Calculated properties

At the PBEsol level, ordered Ba₀.₇₅Sr₀.₂₅Cl₂ in Pm3̄m shows a hole mass (harmonic mean over directions) of 1.111 m_e, a shear modulus (Hill average) of 13.42 GPa, a Young's modulus (Hill average) of 35.65 GPa, a highest zone-centre vibration of the computed cell of 196.7 cm⁻¹, an energy of mixing from SrCl2 and BaCl2 in the Fm-3m structure of 4.812 meV/atom and a Poisson's ratio (Hill average) of 0.329.
According to r2SCAN+U+rVV10, B2 Cr1 Mn1 O5 in P1̄ has a net moment of 0.0 μB per atom.
At the PBEsol level, O4 Si1 Ti1 in I4̄m2 shows a lowest optical phonon at the zone centre (negative if imaginary) of 17.66 cm⁻¹.
According to HSE06, the cesium sodium lead chloride CsNa₂Pb₂Cl₇ in P4/mmm has a theoretical least direct gap of 2.74 eV.
At the HSE06 level, LiBF4 in I41/a shows a theoretical least direct gap of 10.87 eV, a density of 2.10 g/cm³ and an energy above competing phases of 45 meV/atom. As measured, LiBF4 (orthorhombic) has a density of 1.967 g/cm³.
At the PBEsol level, rock-salt LaTe in Fm-3m (-4.5% biaxial strain in the (111) plane, other dimensions held) shows a mean distance to the nearest neighbour of 3.100 Å, a shortest distance from La to its first shell of neighbours of 3.100 Å and a longest distance from La to its first shell of neighbours of 3.100 Å.
At the r2SCAN+rVV10 level, Cl1 Li9 Mn2 P4 in I4/m shows a largest atomic moment of 3.98 μB, a magnetisation of 0.00 T and a lead of parallel spins over the best other order of -272.8 meV per magnetic atom.
According to PBEsol, CuAu-ordered Ga2PAs in P-4m2 has a bulk modulus of 78 GPa.
According to r²SCAN, Tl2ZnF4 in I4/mmm has a density of 7.79 g/cm³, an energy above competing phases of -2 meV/atom and a cohesive energy of 3.53 eV/atom.
At the HSE06 level, the (100) surface of Sn2SSe in Pmn21 (4.1 Å film) shows a theoretical band gap of 1.5 eV.
According to PBE, ordered BeSe₀.₅S₀.₅ in P4̄m2 has an energy of mixing from BeSe and BeS in the F-43m structure of 15.60 meV/atom.
According to B3LYP-D3(BJ), GeMe(OMe)2(NHMe), 200 °C has a saddle energy on oxide of -0.13 eV and a reaction energy on oxide of -0.55 eV.